Compound & Space group & Functional & Remark & Result \\
\hline
YRh₂Sn & I4/mmm & DFT-r2SCAN & - & unit cell volume 144.0 Å³; number of formula units Z 2 \\
Cu₆ZnSn & R3̄m & DFT-r2SCAN & - & unit cell volume (hexagonal axes) 311.8 Å³; number of formula units Z 3; volume per atom 12.99 Å³ \\
NaMg₄ & I4/m & DFT-r2SCAN & - & unit cell volume (10 atoms) 244.3 Å³ \\
dibarium ferrite & Pbam & r2SCAN+U & - & cell volume V 258.7 Å³; number of formula units Z 2 \\
TlRhSn₂S₆ & C2/m & r2SCAN+rVV10 & - & unit-cell volume (20 atoms) 512.4 Å³ \\
Fr2LuAgI5Br & I4mm & PET-MAD-S 1.6 (machine-learned potential) & - & unit-cell volume 845.8 Å³; number of atoms in the cell 20 \\
TiVO₄ & Pmc2₁ & DFT-HSE06 & - & unit-cell volume (12 atoms) 192.0 Å³ \\
Ni4AlGeSi2 & P1 & DFT-r2SCAN & - & unit cell volume 93.04 Å³; number of atoms in the cell 8 \\
Zr₂TaVGe₂ & Immm & HSEsol+SOC & - & unit cell volume (Z = 2) 206.1 Å³; volume per atom 17.17 Å³ \\
HfTiNi₂W₂ & Imm2 & DFT-r2SCAN & - & unit cell volume 184.2 Å³; number of formula units Z 2 \\
AgCu₂TaSe₄ & P4̄2m & r2SCAN+rVV10 & - & cell volume 193.4 Å³; number of formula units Z 1 \\
Ta₂W₃CN₄ & P3m1 & MACE-MPA-0 (machine-learned potential) & - & cell volume 103.7 Å³; number of atoms in the cell 10 \\
Sc₆Bi₅Te & C2/m & DFT-PBEsol & - & conventional cell volume 621.6 Å³; number of formula units Z 2 \\
WMo₂ReS₈ & P3m1 & PBE+D3(BJ) & - & volume of the unit cell (Z = 1) 206.2 Å³; volume per atom 17.18 Å³ \\
PdAuCu2Sn2 & Cmmm & PET-OMAD-S (machine-learned potential) & - & unit-cell volume 407.1 Å³; number of formula units Z 4 \\
Ba₃Sr₆Mg & P2₁/m & DFT-r2SCAN & - & unit cell volume 1141 Å³; number of formula units Z 2; volume per atom 57.07 Å³ \\
Mg4As2BrCl & P2/m & DFT-PBE & doubtful: the cell's symmetry or starting geometry may have kept it from a lower structure & cell volume V 181.9 Å³; number of formula units Z 1 \\
BaZn₂Sn & R3̄m & SevenNet-0 (machine-learned potential) & - & unit cell volume (hexagonal axes, Z = 3) 323.7 Å³ \\
La6UO12 & R-3 & DFT-HSE06 & - & unit cell volume (hexagonal axes, 57 atoms) 942.2 Å³ \\
TaNbBi2 & Pmm2 & PET-MAD-S 1.6 (machine-learned potential) & - & unit cell volume (8 atoms) 183.2 Å³; volume per atom 22.90 Å³ \\
PdAuAg & I4mm & SOGGA11 & - & unit-cell volume (Z = 2) 101.2 Å³ \\
CdMg₄S₂Se₃ & I4̄m2 & PET-OMat-S (machine-learned potential) & - & cell volume V 517.8 Å³; number of formula units Z 2 \\
Ru₂Al₉ & P2₁/c & DFT-r2SCAN & - & unit cell volume 356.0 Å³; number of formula units Z 2 \\
TiNb14Ir & Cmmm & DFT-r2SCAN & - & volume of the unit cell 563.8 Å³; number of atoms in the cell 32 \\
InGa₄P₅ & R3m & HSEsol & - & unit cell volume (hexagonal axes) 627.0 Å³; number of formula units Z 3 \\
Zr4TaNbSi4 & P4/m & LAK & - & unit cell volume (10 atoms) 182.0 Å³; volume per atom 18.20 Å³ \\
B20 ruthenium monosilicide & - & DFT-r2SCAN & - & unit cell volume 104.2 Å³; number of atoms in the cell 8 \\
GeSi₅C₆ & P3m1 & GFN1-xTB (tight binding) & - & cell volume V (12 atoms) 137.3 Å³; volume per atom 11.44 Å³ \\
Y₂ScAlN₄ & Pmmm & DFT-r2SCAN & - & conventional cell volume 100.6 Å³; number of formula units Z 1 \\
Hf₃Ni₇Si₄ & C2/m & DFT-r2SCAN & - & unit cell volume 364.6 Å³; number of formula units Z 2 \\
rock-salt ZrC & Fm-3m & DFT-PBE & - & unit-cell volume 104.7 Å³; number of formula units Z 4 \\
cobalt(II,III) sulfide & Fd3̄m & DFT-r2SCAN & - & unit-cell volume 844.5 Å³; number of atoms in the cell 56 \\